Cr$_{2}$Pt$_{6}$B [#225]
functional: r²SCAN
saturation magnetisation μ_0M_s: 0.67 T
spin polarisation P(E$_{F}$): 61 %

AgMg3Zn2 [Amm2]
functional: LDA
remark: without LO-TO splitting
highest phonon wavenumber at q = 0 (without LO–TO splitting): 330 1/cm

Cd$_{3}$BeS$_{4}$ [#121], praseodymium incorporated on the cadmium sublattice, site 2a: 0 0 0
functional: HSE06
remark: 4f levels left out
(1+/0) donor level above the valence band: 2.67 eV
(1+/0) donor level below the conduction band: 0.04 eV

Sr$_{2}$MgSe$_{3}$ [#71]
functional: r²SCAN
calculated direct band gap: 2.796 eV

MoI$_{3}$ [#193], T/K = 600
functional: r2SCAN+U+rVV10
50% thermal conductivity accumulation frequency: 28 1/cm
90% thermal conductivity accumulation frequency: 113 1/cm

ZrTi$_{4}$Mn$_{5}$ [#123]
functional: r²SCAN
imaginary part of the dielectric constant due to interband transitions at 3 eV: 16
imaginary part of the dielectric constant due to interband transitions at 5 eV: 9.3

TiFeAl$_{5}$ [#123]
functional: r²SCAN
elastic shear modulus: 78.7 GPa
elastic modulus: 191 GPa
Poisson's ratio: 0.21
mass per unit volume: 3.69 g/cc
bulk modulus B: 111 GPa
universal anisotropy: 0.05

Cs$_{2}$LiScI$_{6}$ [#164], holes
functional: r2SCAN+SOC
max. power factor/τ (T = 300 K): 10 ×10¹⁰ W/(m K² s)
max. power factor/τ (T = 600 K): 25 ×10¹⁰ W/(m K² s)
max. power factor/τ (T = 900 K): 32 ×10¹⁰ W/(m K² s)